First-principles data

When FeCoP (P4/nmm) is calculated with PBE, the volume of the unit cell is 66.84 Å³ and the number of atoms in the cell is 6.
When MoO2F2 (Fmm2) is calculated with r²SCAN+rVV10, the volume of the unit cell is 252.0 Å³ and the number of formula units Z is 4.
We ran PBEsol on ordered Cd0.25Zn0.75Te (P-4m2, #115) and found that its volume of the unit cell (8 atoms) is 235.1 Å³.
When Mg2 O3 Zn1 (Cmc21, #36) is calculated with HSE06, the volume of the unit cell (Z = 4) is 285.1 Å³.